Computed values

| formula | symmetry | case | functional | remark | result |
|---|---|---|---|---|---|
| a-GeAsSe (atomic ratio Ge:As:Se = 42:28:30) | - | - | r2SCAN+rVV10 | a learned potential made the glass | harmonic c_V at 500 K 0.325 J/g·K; harmonic c_V at 600 K 0.327 J/g·K |
| Ba3CuRu2O9 | C2/m | - | r2SCAN+U | - | Ru–O nearest-neighbor distance 1.88 Å; Cu–O nearest-neighbor distance 2.00 Å; Ba–O nearest-neighbor distance 2.75 Å |
| Co2Ta9Se6 | P-62m | - | DFT (r2SCAN) | - | shear modulus G 56.3 GPa; Young's modulus (Y) 146 GPa; ν 0.29; crystallographic density D_x 11.4 g/cm³; bulk modulus (K) 117 GPa; universal anisotropy index A^U 0.13 |
| pyrochlore Y2Ge2O7 | - | - | hybrid DFT (HSE06) | - | calculated minimum vertical gap between the valence and conduction bands 5.40 eV; calculated band gap in the presence of spin-orbit coupling 5.29 eV; crystallographic density D_x 5.97 g/cm³; signed distance to the hull of all other phases (positive above) 11 meV per atom |
| Ba2PtPd | P21/m | (010) surface, 9.2 Å film | DFT (r2SCAN) | - | mean nearest-neighbour distance 2.959 Å; vertical distance between the film's topmost and bottommost nuclei 7.212 Å; closest atom–atom distance 2.748 Å |
| BaPr2ZnS5 | I4/mcm | - | DFT (r2SCAN) | - | in-plane (ab) hole effective mass 0.89 m0; effective mass of holes in the c direction 0.76 m0 |
| Hf6NiSb2 | P-62m | on the lattice of Hf6NiGa2 | optB86b-vdW | - | density of states within about 0.2 eV of the Fermi energy 0.550 states/eV per atom |
| Ti5MoC6 | C2/m | - | DFT (r2SCAN) | - | 400–700 nm absorption cross section per volume of a sphere in water in the small-particle limit 8.8 μm²/μm³; 700–1350 nm absorption cross section per volume of a sphere in water in the small-particle limit 7.7 μm²/μm³ |